Calculated properties

Within rVV10, Tl$_{3}$Al$_{2}$GaSe$_{4}$Te$_{2}$ (Cm) is found to have a cell volume (Z = 2) of 745.8 Å³.
Ag$_{2}$CdSiSSe$_{3}$ (Cm) was studied in DFT (PBEsol), where its unit cell volume equals 384.3 Å³ and its number of formula units Z equals 2.
Within PET-OMat-S+D3(BJ) (machine-learned potential), PtO2 (P63mc) is found to have a cell volume (Z = 2) of 71.82 Å³ and a volume per atom of 11.97 Å³.
NiAs-type TiTe (P63/mmc) was studied in DFT (PBEsol), where its unit cell volume equals 81.51 Å³ and its number of atoms in the cell equals 4.
Within r2SCAN meta-GGA, Rb$_{2}$CdF$_{4}$ (I4/mmm) is found to have a cell volume V (Z = 2) of 270.4 Å³.
Within r2SCAN meta-GGA, Mg2InPN4 (Pmn21) is found to have a unit cell volume of 190.6 Å³, a number of formula units Z of 2 and a volume per atom of 11.91 Å³.
Within rVV10, Zr$_{2}$Sn$_{3}$Se$_{10}$ (C2/m) is found to have a conventional cell volume (Z = 2) of 806.2 Å³.
MnAu$_{5}$Zn (P4/mmm) was studied in r2SCAN meta-GGA, where its unit cell volume equals 123.0 Å³ and its number of atoms in the cell equals 7.
Within DFT (PBE), Sr$_{2}$SiN$_{2}$Cl$_{2}$ (C2/m) is found to have a unit cell volume (14 atoms) of 325.2 Å³.
Within r2SCAN+rVV10, BaWC2 (Cm) is found to have a unit cell volume of 3067 Å³ and a number of formula units Z of 40.
Within r2SCAN meta-GGA, SrCaAl (Pnma) is found to have a volume of the conventional unit cell (12 atoms) of 419.5 Å³.
NbGa (Pnma) was studied in HISS, where its volume of the conventional unit cell equals 130.1 Å³ and its number of atoms in the cell equals 8.
V$_{4}$Mo$_{3}$Pt (P4/mmm) was studied in r2SCAN meta-GGA, where its volume of the conventional unit cell equals 113.8 Å³ and its number of atoms in the cell equals 8.
Zn$_{2}$ScNbO$_{6}$ (R3) was studied in r2SCAN meta-GGA, where its unit cell volume (hexagonal axes) equals 334.2 Å³ and its number of atoms in the cell equals 30.
Within DFT (PBEsol), SrZnC$_{2}$O$_{6}$ (R$\bar{3}$) is found to have a cell volume (hexagonal axes) of 345.9 Å³ and a number of formula units Z of 3.
Within PET-OMat-S (machine-learned potential), CdZn$_{3}$O$_{4}$ (R$\bar{3}$m) is found to have a cell volume V (hexagonal axes) of 264.7 Å³, a number of atoms in the cell of 24 and a volume per atom of 11.03 Å³.